film of cubic Ta3Al2C(100) on tetragonal SnO2(100), fit 2 / r2SCAN+rVV10 / shortest interatomic distance across the interface 1.76 angstrom / interface dipole -1.84 eV